Calculated properties

When HoScSe in P4/nmm is calculated with DFT-r2SCAN (remark: 4f moments left out), the net moment is 0.00 μB/formula unit. When BaAg2SnS4 in I222 is calculated with HSEsol, the total magnetization is 0.00 μB per formula unit. When cubic Co4MgY in F-43m is calculated with DFT-PBE, the net magnetic moment is 4.83 μB per formula unit. We ran r2SCAN+rVV10 on orthorhombic Ag2YLuSe4 in Imma and found that its net magnetic moment is 0.00 μB per formula unit. We ran r2SCAN+U on rhombohedral MnHfB2O6 in R-3 and found that its net moment per formula unit is 0.00 μB. We ran DFT-r2SCAN on cubic Ga2Ho in Fd-3m (remark: doubtful: the cells may be in different spin or electronic states, so their differences needn't come from the stated change; another spin order may be lower) and found that its total magnetic moment is 3.67 μB per formula unit. When tetragonal MgLi2Se2 in P42/nmc is calculated with r2SCAN+rVV10, the total spin moment is 0.00 μB per formula unit. When SnCdTiTe4 in R3m is calculated with vdW-DF-C09, the total magnetization is 0.36 μB per formula unit. When monoclinic V2SnPtSe8 in C2/m is calculated with HSE06+D3(BJ) (remark: another spin order may be lower), the total spin moment is 2.61 μB/formula unit. When orthorhombic ScS2 in Pnma is calculated with r2SCAN+rVV10, the net moment per formula unit is 0.00 μB. We ran DFT-HSE06 on La2Fe2O3S2 in I4/mmm (remark: other calculations of this phase find no net moment) and found that its net magnetic moment is 8.00 μB per formula unit. We ran DFT (LDA) on tetragonal RuMnSe2 in P-4m2 (remark: other calculations of this phase find no net moment) and found that its total spin moment per formula unit is 2.05 μB. When triclinic MnSb2F12 in P-1 is calculated with DFT-HSE06 (remark: other calculations of this phase find no net moment), the net moment is 5.00 μB/formula unit. When monoclinic SeO2 in P21/c is calculated with vdW-DF-cx, the total spin moment is 0.00 μB per formula unit. We ran r2SCAN+U+rVV10 on Fr2NiI4 in P21/m and found that its net magnetic moment is 0.00 μB/formula unit. When WGa9 in P4/nmm is calculated with DFT-r2SCAN, the magnetic moment is 0.00 μB per formula unit. We ran DFT-r2SCAN on trigonal NiYBa8 in P-3m1 and found that its total magnetization is 0.19 μB per formula unit. When O3-NiLiO2 is calculated with DFT-r2SCAN (remark: another spin order may be lower), the total spin moment is 1.0 μB per formula unit. We ran DFT (LDA) on orthorhombic FeNi in Pmmn and found that its total magnetic moment per formula unit is 3.09 μB. When monoclinic PdSO4 in C2/c is calculated with DFT-r2SCAN, the total spin moment is 0.00 μB/formula unit. When Y4MnN5 in P3m1 is calculated with DFT-r2SCAN, the total spin moment per formula unit is 0.88 μB. When orthorhombic RuNaCsO3 in Cmcm is calculated with DFT-r2SCAN, the magnetic moment per formula unit is 0.00 μB. We ran r2SCAN+rVV10 on tetragonal ZnNaP in P4/nmm and found that its magnetic moment per formula unit is 0.00 μB. We ran r2SCAN+rVV10 on rhombohedral Y8C3N in R-3m and found that its total spin moment is 1.38 μB/formula unit. When monoclinic Al5CuPt2IrCo in Pm is calculated with DFT-PBEsol, the magnetic moment is 0.39 μB per formula unit. We ran DFT-PBEsol on monoclinic Ni2Co3V in C2/m (remark: doubtful; another spin order may be lower) and found that its magnetic moment per formula unit is 2.92 μB. We ran DFT-r2SCAN on Zr5Ge4 in Pnma and found that its net magnetic moment is 0.00 μB per formula unit. We ran rev-vdW-DF2 on hexagonal ReTiTe4 in P-6m2 and found that its net moment per formula unit is 0.13 μB. When rhombohedral In3FeCaO4 in R3m is calculated with DFT-r2SCAN (remark: the magnetic order is undecided), the total magnetic moment per formula unit is 3.00 μB. We ran DFT-HSE06 on BiInTe in Pnma and found that its magnetic moment is 0.00 μB/formula unit. When trigonal Pd2S in P-3m1 is calculated with DFT-r2SCAN, the total magnetic moment is 0.00 μB/formula unit. We ran r2SCAN+rVV10 on rhombohedral Au3Rb2CsTe3 in R-3c and found that its net magnetic moment is 0.00 μB per formula unit.